Calculated properties

Calculations on Sc2RuIr [P4/mmm] with DFT (PBEsol) yield a volume of the unit cell of 64.07 Å³ and a number of atoms in the cell of 4. With r2SCAN meta-GGA, we obtain for MnPt2O6 [P-31m] a volume of the unit cell (Z = 1) of 90.72 Å³. Calculations on NbMoAl10 [R-3] with DFT (PBEsol) yield a volume of the unit cell (hexagonal axes, 36 atoms) of 561.4 Å³ and a volume per atom of 15.59 Å³. Calculations on RuPtGa2 [Fm-3m] with r2SCAN meta-GGA yield a volume of the unit cell (16 atoms) of 223.7 Å³. With r2SCAN meta-GGA, we obtain for Mg3Pd6Zn [P2_1/m] a volume of the unit cell (20 atoms) of 302.6 Å³. With PET-OMATPES (a learned potential that was trained on r2SCAN), at its own relaxed structure and not DFT's, we obtain for Mn2SiO4 olivine a volume of the unit cell of 322.3 Å³ and a number of atoms in the cell of 28. Calculations on SmCuW2O8 [P-1] with r2SCAN meta-GGA yield a volume of the unit cell (Z = 2) of 311.0 Å³. Calculations on Na2TlSb4 [Pbam] with r2SCAN+rVV10 yield a volume of the unit cell of 429.5 Å³ and a number of formula units Z of 2.